Q: What does r2SCAN give for Ti2In [Cmcm]?
A: The volume of the unit cell (Z = 4) is 224.0 Å³.

Task: estimate the r2SCAN result for Sc2Zr5O13 [P-1].
Answer: unit-cell volume (Z = 2) 458.4 Å³ and volume per atom 11.46 Å³

Task: estimate the r2SCAN+rVV10 result for Ag2BeTe2 [Fdd2].
Answer: volume of the conventional unit cell 943.6 Å³, number of formula units Z 8 and volume per atom 23.59 Å³

Task: estimate the Stillinger-Weber (force field) result for Zn6SSe2Te3 [Pm].
Answer: unit cell volume 301.3 Å³ and number of formula units Z 1

Task: estimate the r2SCAN result for Os2TaAl [Fm-3m].
Answer: cell volume (Z = 4) 237.0 Å³

Task: estimate the PBEsol result for LiSr2(SO4)2(OH) [P31].
Answer: cell volume V 570.1 Å³, number of atoms in the cell 45 and volume per atom 12.67 Å³

Task: estimate the r2SCAN+rVV10 result for InGeSe [R-3m].
Answer: cell volume V (hexagonal axes) 490.9 Å³, number of formula units Z 6 and volume per atom 27.27 Å³

Q: What does r2SCAN give for PtNi2 [C2/m]?
A: The conventional cell volume is 147.9 Å³ and the number of atoms in the cell is 12.

Task: estimate the PBEsol result for T′-La2CuO4 [I4/mmm].
Answer: cell volume V 196.0 Å³ and number of formula units Z 2

Task: estimate the HSE06+D3(BJ) result for Ta2WVS8 [Pmm2].
Answer: conventional cell volume 211.0 Å³ and number of formula units Z 1

Task: estimate the r2SCAN result for Sr4Zn [Cmcm].
Answer: unit cell volume (20 atoms) 942.8 Å³

Q: What does r2SCAN give for TiTaC2 [P4mm]?
A: The unit cell volume (Z = 3) is 128.0 Å³.

Q: What does PET-OMat-S (machine-learned potential) give for FeCoMnNi [Pmmm]?
A: The unit cell volume (Z = 1) is 43.24 Å³ and the volume per atom is 10.81 Å³.

Task: estimate the HSE12s result for LaZnAl [Imm2].
Answer: unit cell volume 282.4 Å³, number of formula units Z 4 and volume per atom 23.53 Å³

Task: estimate the HSE06 result for CsK2Lu3O6 [P63/mmc].
Answer: unit cell volume (24 atoms) 387.6 Å³ and volume per atom 16.15 Å³

Task: estimate the SevenNet-0 (machine-learned potential) result for U2Ni3Al [P63/mmc].
Answer: cell volume V 183.9 Å³ and number of atoms in the cell 12

Q: What does MACE-MPA-0+D3(BJ) (machine-learned potential) give for Mg3ZnO4 [Pm-3m]?
A: The conventional cell volume is 76.02 Å³, the number of formula units Z is 1 and the volume per atom is 9.502 Å³.

Task: estimate the PBEsol result for WC-type NbN.
Answer: conventional cell volume 21.29 Å³ and number of formula units Z 1

Q: What does PBEsol give for Y3TiCo8 [R3m]?
A: The cell volume V (hexagonal axes) is 501.4 Å³ and the number of atoms in the cell is 36.

Q: What does r2SCAN give for Li2Cu3MgO6 [P-1]?
A: The volume of the conventional unit cell (12 atoms) is 113.8 Å³ and the volume per atom is 9.480 Å³.

Q: What does vdW-DF-cx give for CaSnS2 [I41/amd]?
A: The cell volume (Z = 4) is 375.0 Å³ and the volume per atom is 23.44 Å³.

Q: What does PET-OMat-S (machine-learned potential) give for NpN2 [Fm-3m]?
A: The cell volume V is 142.8 Å³ and the number of formula units Z is 4.

Task: estimate the SevenNet-0 (machine-learned potential) result for Mg3SSeTe [P3m1].
Answer: unit cell volume (Z = 1) 167.4 Å³

Task: estimate the r2SCAN+rVV10 result for Au2(SO4)3 [Cc].
Answer: unit cell volume (68 atoms) 1242 Å³ and volume per atom 18.26 Å³